Computed values

According to SevenNet-l3i5 (machine-learned potential), CsIBr6 [R-3m] (remark: without LO-TO splitting) has a highest Γ-point phonon frequency of 145 cm⁻¹. At the DFT (r2SCAN) level, Na2AmAtO6 [R-3, no. 148] shows a splitting between the top valence band and the next same-spin band of 0.00 eV. According to DFT (r2SCAN), LaNi2GaP [P4/nmm, no. 129] has a La 5d orbital occupancy per atom of 2.3, a band center ε_5d − EF of occupied La states of -2.89 eV, a La 4f orbital occupancy per atom of 0.2, a band center ε_4f − EF of occupied La states of -1.96 eV, a Ni 3d orbital occupancy per atom of 8.9 and a band center ε_3d − EF of occupied Ni states of -1.88 eV. According to r²SCAN+rVV10, a (1-11)-oriented AlPSe3S surface [P1, no. 1] (top layer half a plane of Se, then AlP, from the bulk band edges) has a surface ionization energy of 7.13 eV.